Simulation summary

1. Ba<sub>3</sub>PS (P2<sub>1</sub>/m): r²SCAN+rVV10 electrons outside the atoms per formula unit 0.32
2. La5Sc4In4 (I4/m): DFT-r2SCAN electrons outside the atoms per formula unit 0.28
3. intermetallic Gd<sub>2</sub>Ag (I4/mmm): DFT-r2SCAN electrons outside the atoms per formula unit 0.03
4. lanthanum yttrium carbide LaYC (C2/m): r²SCAN+rVV10 electrons outside the atoms per formula unit 0.05